DFT results

DFT (r2SCAN) gives trigonal Mg2SrF6 (P-31m) an elastic shear modulus of 33.5 GPa, a Young's modulus of 87.3 GPa, a Poisson ratio of 0.30, a crystallographic density Dx of 3.39 g/cm^3, a bulk modulus under hydrostatic loading of 72.7 GPa and a Ranganathan–Ostoja-Starzewski anisotropy index of 1.0.

DFT (r2SCAN) gives rhombohedral Rh4InY3O12 (R3) a formation energy per atom of -2.1 eV per atom.

r2SCAN+rVV10 predicts that the (1-10) face of triclinic C12H10Dy2O16 (P-1) (outermost layer HO, subsurface H and H) (remark: 4f levels left out) has an E − E_VBM of occupied surface states of 0.23 eV and a half the trace of the surface stress tensor (tensile positive) of 0.7 N/m.

r2SCAN+rVV10 predicts that Ta3Se4S2 (P3m1) has an unscreened plasma frequency of 1.97 eV, an rms Fermi velocity ⟨v_F²⟩^(1/2) of 2.68 ×10⁵ m/s, a λ × ρ0 of 37.3 ×10⁻¹⁶ Ω m², a lowest free-carrier plasma energy of 1.09 eV, a maximum plasma energy ħω_p of 2.29 eV and a resistivity scaling figure of merit ρλ for the best axis of 28.1 ×10⁻¹⁶ Ω m².

r2SCAN+U+rVV10 gives TiCl3 (C2/c) (at 300 K) a median velocity of phonons carrying heat along the best-conducting direction of 1.9 km s⁻¹ and a κ-weighted median phonon lifetime for transport along the most conductive direction of 6.2 ps.

DFT (r2SCAN) gives triclinic TiSr4N4 (P-1) an elastic stiffness C45 of -6.6 GPa, an elastic stiffness C46 of 3.1 GPa and an elastic stiffness C56 of 1.0 GPa.

DFT (r2SCAN) predicts that rhombohedral AuLaO2 (R-3m) ((0001) plane strained biaxially by +1%) has a volume of 20 Å^3/atom.

OFR2 predicts that Ni2Co3RuSi4 (Fmm2) has a density of states N(E) averaged over approximately EF ± 0.4 eV of 0.661 states/eV per atom.